Calculated properties

Pnma CaSnO3(001) on F-43m TiCoSb(110)
functional: r²SCAN+rVV10 with HSE06 band edges
valence band offset ΔE_v (positive if lower in TiCoSb): -3.26 eV
conduction band offset ΔE_c (positive if lower in TiCoSb): -0.453 eV

Sc3InS (space group Pnma), (001)-oriented surface, In-terminated, with Sc beneath
functional: r²SCAN
work function: 3.99 eV

MnRh4Ge2 (space group R-3m), (01-15)-oriented surface
functional: r²SCAN
work function: 4.62 eV

Zr3PdPt2Zn2In (space group Amm2)
functional: r²SCAN
calculated band-gap energy (incl. SOC): 0.00 eV

La9In2Al (space group P4/mmm)
functional: r²SCAN
La-5d N(E_F) per eV per La atom: 1.27
La-4f N(E_F) per eV per La atom: 0.13
In-5s N(E_F) per eV per In atom: 0.009
In-5p N(E_F) per eV per In atom: 0.65
Al-3p N(E_F) per eV per Al atom: 0.68

Be5Te3Se2 (space group I-4m2), native Se interstitial
functional: HSE
(0/2−) CTL above the VBM: 2.50 eV
(0/2−) CTL below the CBM: 0.15 eV

GaSbTe3 (space group P21/m)
functional: r²SCAN+rVV10 shifted to the HSE06 gap
n_∞: 4.10
electronic part of the relative permittivity (ε_el): 16.8
refractive index n (λ = 589 nm): 5.29
long-wavelength refractive-index anisotropy: 0.311
589 nm birefringence: 1.048
direct optical absorption onset E_onset at 1 μm⁻¹: 0.72 eV

Hf3Ru4Al (space group R-3m)
functional: PET-OMat-S (machine-learned potential)
ΔE_f: -0.78 eV per atom

BaScSe3 (space group C2/m)
functional: r²SCAN+rVV10
abs(C_Q) for Sc: 14.9 MHz
highest zero-field quadrupole resonance frequency of the Sc nuclei: 3.11 MHz

LaY2Rh2 (space group Cmcm)
functional: r²SCAN
wavelength of the reflectance dip: 420 nm
reflectance at the dip: 48 %

Al2NP (space group R3m), at 10 GPa
functional: vdW-DF2
volume per atom: 14.6 Å^3/atom

Gd3Ta2N6 (space group I4/mmm)
functional: r²SCAN
unsigned on-site spin magnetic moment (Gd, w/ SOC): 6.84 μB

I-42d AgGaS2(110) on I-42d AgAlS2(110), fit 3
functional: r²SCAN+rVV10
remark: this method missed its lab check
valence band offset ΔE_v (positive if lower in AgAlS2): 0.26 eV
conduction band offset ΔE_c (positive if lower in AgAlS2): -0.69 eV

BaTe2 (space group I4/mcm)
functional: HSE06+SOC
thermopower S (undoped, a direction, 600 K): 22 uV/K
thermopower S (undoped, a direction, 900 K): 15 uV/K
c-axis Seebeck coefficient α_c (undoped, T = 600 K): -83 uV/K
c-axis Seebeck coefficient α_c (undoped, T = 900 K): -65 uV/K

Mg2InMoO6 (space group P1), at 300 K
functional: r²SCAN+U
cutoff frequency for 50% of the phonon heat transport: 63 cm-1
cutoff frequency for 90% of the phonon heat transport: 151 cm-1

Ta8Sn (space group I4/mmm)
functional: r²SCAN
calculated energy gap: 0.00 eV

NbNiP2 (space group P-3m1)
functional: r²SCAN+rVV10
ρ_calc: 6.35 g/cm^3
cohesive energy: 5.52 eV per atom
N(E_F): 0.472 per eV per atom
experiment: NbNiP2 (orthorhombic, Pnma): density = 6.25 g/cm³ (directly measured density)

Mg4Pt5In (space group P4/mmm)
functional: r²SCAN
mean net atomic charge of Mg from Bader analysis: 1.62 e
mean net atomic charge of Pt from Bader analysis: -1.47 e
mean net atomic charge of In from Bader analysis: 0.86 e

2-manganese tetraphosphide, +2% biaxial strain in the (010) plane
functional: HSE
calculated lowest direct bandgap: 1.808 eV
strain-induced change in total energy: 13.57 meV per atom
mean biaxial stress (tension positive): 7.236 GPa
experiment: unstrained MnP4 (monoclinic 8-layer (8L), C2/c): band gap = 0.28 eV (single crystal, thermal gap, twice the resistivity activation energy, resistivity vs temperature)

Ni4Pt3 (space group Immm)
functional: r²SCAN
stiffness matrix element C44: 130 GPa
stiffness matrix element C55: 78.0 GPa
stiffness matrix element C66: 135 GPa

BaMnRuP2 (space group I-4m2)
functional: r²SCAN
volume per atom: 19.7 Å^3/atom

Li6CuB4O10 (space group P-1)
functional: r²SCAN
energy offset ΔE to the next same-spin valence band: 0.00 eV
splitting between the highest spin-up and highest spin-down valence states: 0.70 eV

InGa2AlP4 (space group P-42m), on the lattice of InGa2AlAs4
functional: HSE
calculated energy gap: 1.71 eV

La3Ta2N6 (space group I4/mmm)
functional: PBEsol+SOC
Drude plasma frequency: 2.7 eV
Fermi-surface rms of the electron group velocity: 0.39 ×10⁶ m/s
logarithmic average phonon frequency ω_log: 19 meV
α²F(ω)/ω-weighted RMS phonon energy: 29 meV
λ⟨(ħω)²⟩: 680 meV²
phonon energy ħω where cumulative λ(ω) reaches λ/2: 16 meV